Calculated properties

We ran DFT (r2SCAN) on scandium monogermanide (Cmcm) (at 600 K) (remark: metallic, and in good metals electrons carry most of the heat; by r2SCAN, their part is 34 W/(m K) at 300 K; the lattice part leaves out scattering by electrons, so may be too high) and found that its lattice thermal conductivity (kL) is 7.9 W m⁻¹ K⁻¹, its isotopically pure κph is 8.2 W m⁻¹ K⁻¹, its lattice thermal conductivity including grain-boundary scattering (100 nm grains) is 6.2 W m⁻¹ K⁻¹, its lattice heat diffusivity is 3.7 mm²/s, its constant-volume heat capacity is 2.13 MJ/(m³ K) and its anharmonic linewidth/frequency (heat-capacity-weighted, %) is 1.2. When BaHo2CuO5 (Pnma) (at 300 K) is calculated with DFT (r2SCAN), the lattice thermal conductivity (kL) is 4.5 W m⁻¹ K⁻¹, the isotopically pure κph is 4.5 W m⁻¹ K⁻¹, the lattice thermal conductivity including grain-boundary scattering (100 nm grains) is 2.9 W m⁻¹ K⁻¹, the lattice heat diffusivity is 1.7 mm²/s, the constant-volume heat capacity is 2.58 MJ/(m³ K) and the anharmonic linewidth/frequency (heat-capacity-weighted, %) is 2.1. When Hg-1212 (P4/mmm) (at 300 K) is calculated with DFT (r2SCAN), the a-axis phonon thermal conductivity κph is 3.9 W m⁻¹ K⁻¹, the b-axis lattice thermal conductivity is 3.9 W m⁻¹ K⁻¹ and the κph ∥ c is 2.4 W m⁻¹ K⁻¹. We ran DFT (r2SCAN) on sulvanite-type Cu3TaS4 (P-43m) (at 300 K) and found that its lattice thermal conductivity (kL) is 4.9 W m⁻¹ K⁻¹, its isotopically pure κph is 5.0 W m⁻¹ K⁻¹, its lattice thermal conductivity including grain-boundary scattering (100 nm grains) is 2.7 W m⁻¹ K⁻¹, its lattice heat diffusivity is 2.7 mm²/s, its constant-volume heat capacity is 1.81 MJ/(m³ K) and its anharmonic linewidth/frequency (heat-capacity-weighted, %) is 2.4. We ran DFT (r2SCAN) on SRO (C2/m) (at 300 K) and found that its lattice thermal conductivity (kL) is 11 W m⁻¹ K⁻¹, its isotopically pure κph is 11 W m⁻¹ K⁻¹, its lattice thermal conductivity including grain-boundary scattering (100 nm grains) is 6.9 W m⁻¹ K⁻¹, its lattice heat diffusivity is 4.2 mm²/s, its constant-volume heat capacity is 2.50 MJ/(m³ K) and its anharmonic linewidth/frequency (heat-capacity-weighted, %) is 1.3. Measurements on SrRuO3 (perovskite, Pnma) find a thermal conductivity of 5.97 W/(m K). When CaRuO3 (Pnma) (at 300 K) is calculated with DFT (r2SCAN) (remark: metallic, and in good metals electrons carry most of the heat; the lattice part leaves out scattering by electrons, so may be too high), the a-axis phonon thermal conductivity κph is 9.2 W m⁻¹ K⁻¹, the b-axis lattice thermal conductivity is 8.8 W m⁻¹ K⁻¹ and the κph ∥ c is 8.1 W m⁻¹ K⁻¹. We ran DFT (r2SCAN) on MgScGaO₄ (Imma) (at 300 K) and found that its lattice thermal conductivity (kL) is 29 W m⁻¹ K⁻¹, its isotopically pure κph is 29 W m⁻¹ K⁻¹, its lattice thermal conductivity including grain-boundary scattering (100 nm grains) is 12 W m⁻¹ K⁻¹, its lattice heat diffusivity is 10 mm²/s, its constant-volume heat capacity is 2.83 MJ/(m³ K) and its anharmonic linewidth/frequency (heat-capacity-weighted, %) is 1.0. When Cs2Gd6N2Te7 (C2/m) (at 300 K) is calculated with r2SCAN+rVV10, the lattice thermal conductivity (kL) is 1.0 W m⁻¹ K⁻¹, the isotopically pure κph is 1.0 W m⁻¹ K⁻¹, the lattice thermal conductivity including grain-boundary scattering (100 nm grains) is 0.83 W m⁻¹ K⁻¹, the lattice heat diffusivity is 0.87 mm²/s, the constant-volume heat capacity is 1.18 MJ/(m³ K) and the anharmonic linewidth/frequency (heat-capacity-weighted, %) is 2.1. We ran r2SCAN+U on SrFe(PO₄)F₂ (P2₁/c) (at 300 K) and found that its lattice thermal conductivity (kL) is 1.3 W m⁻¹ K⁻¹, its isotopically pure κph is 1.3 W m⁻¹ K⁻¹, its lattice thermal conductivity including grain-boundary scattering (100 nm grains) is 1.2 W m⁻¹ K⁻¹, its lattice heat diffusivity is 0.53 mm²/s, its constant-volume heat capacity is 2.49 MJ/(m³ K) and its anharmonic linewidth/frequency (heat-capacity-weighted, %) is 3.6. When weberite-type Ho₃TaO₇ (at 300 K) is calculated with DFT (r2SCAN), the lattice thermal conductivity (kL) is 2.6 W m⁻¹ K⁻¹, the isotopically pure κph is 2.6 W m⁻¹ K⁻¹, the lattice thermal conductivity including grain-boundary scattering (100 nm grains) is 2.0 W m⁻¹ K⁻¹, the lattice heat diffusivity is 1.0 mm²/s, the constant-volume heat capacity is 2.51 MJ/(m³ K) and the anharmonic linewidth/frequency (heat-capacity-weighted, %) is 3.7. When DyBi₂O₄I (P4/mmm) (at 600 K) is calculated with DFT (r2SCAN), the a-axis phonon thermal conductivity κph is 3.6 W m⁻¹ K⁻¹, the b-axis lattice thermal conductivity is 3.6 W m⁻¹ K⁻¹ and the κph ∥ c is 0.73 W m⁻¹ K⁻¹. When Y₂Ti₂O₅Te₂ (I4/mmm) (at 600 K) is calculated with r2SCAN+rVV10 (remark: metallic, and in good metals electrons carry most of the heat; the lattice part leaves out scattering by electrons, so may be too high), the lattice thermal conductivity (kL) is 3.0 W m⁻¹ K⁻¹, the isotopically pure κph is 3.0 W m⁻¹ K⁻¹, the lattice thermal conductivity including grain-boundary scattering (100 nm grains) is 2.4 W m⁻¹ K⁻¹, the lattice heat diffusivity is 1.4 mm²/s, the constant-volume heat capacity is 2.20 MJ/(m³ K) and the anharmonic linewidth/frequency (heat-capacity-weighted, %) is 6.5.